Calculated properties

double perovskite barium magnesium tungstate by HSE06+D3 -> highest vibrational frequency at Γ including longitudinal-transverse optical splitting 855 1/cm
lithium yttrium fluoride (LiYF4) (I41/a, No. 88) by r2SCAN+D4 -> highest vibrational frequency at Γ including longitudinal-transverse optical splitting 592 1/cm
zinc-blende CdTe (F-43m) by r2SCANh -> highest vibrational frequency at Γ including longitudinal-transverse optical splitting 164 1/cm, wavenumber of the LO mode at the zone centre 164 1/cm [measured: zone-centre LO phonon = 166 cm⁻¹ (single crystal, 293 K, polished on cloth, infrared reflectivity)]